DFT results

compound & space group & theory & result \\
\hline
Ag3Al5 & Pmm2 & LDA & unit-cell volume 126.6 Å³; number of formula units Z 1 \\
Zn2PF & No. 187 & r2SCAN+D3(BJ) & unit-cell volume (Z = 1) 65.66 Å³ \\
Ti3F6Br5Cl & No. 5 & PBE+D3(BJ) & unit-cell volume (30 atoms) 732.3 Å³ \\
CuAg3 & No. 59 & HSE06 & unit-cell volume (8 atoms) 131.4 Å³ \\
Sc5CuIn4 & P4/mmm & r2SCAN & unit-cell volume (10 atoms) 212.8 Å³; volume per atom 21.28 Å³ \\
PdZn3 & I4/mmm & r2SCAN & unit-cell volume (Z = 2) 111.0 Å³; volume per atom 13.87 Å³ \\
BiPdLa & No. 59 & r2SCAN+rVV10 & unit-cell volume (18 atoms) 492.3 Å³ \\
CaGa2Si2 & P63/mmc & LDA & unit-cell volume 199.6 Å³; number of atoms in the cell 10 \\
TiCu & R-3m & PET-OMat-S (machine-learned potential) & unit-cell volume (hexagonal axes, Z = 3) 86.26 Å³ \\
TiGeSi2O8 & No. 5 & PBEsol+U & unit-cell volume 340.7 Å³; number of atoms in the cell 24 \\
Mg3PBr3 & Pm-3m & HSE06 & unit-cell volume (Z = 1) 158.9 Å³; volume per atom 22.70 Å³ \\
ZnCdGaIn3O8 & R3m & r2SCAN+D3(BJ) & unit-cell volume (hexagonal axes) 528.9 Å³; number of formula units Z 3 \\
GaCdTlCs2Te4 & No. 19 & HSE06 & unit-cell volume (36 atoms) 1493 Å³ \\
Ag2BiGaO4 & P-3m1 & r2SCAN & unit-cell volume (8 atoms) 118.0 Å³ \\
GaInTe2 & No. 23 & PBEsol & unit-cell volume 456.3 Å³; number of formula units Z 4; volume per atom 28.52 Å³ \\
ThC & No. 194 & r2SCAN & unit-cell volume (Z = 2) 74.52 Å³; volume per atom 18.63 Å³ \\